DFT results

crystal & functional & work of separation [J/m²] & shortest distance across [Å] & interface dipole [eV] \\
\hline
C2/m SrBi2O4(100) on P4/nmm BaHfN2(001) & r2SCAN+rVV10 & 0.39 & 3.11 & 0.02 \\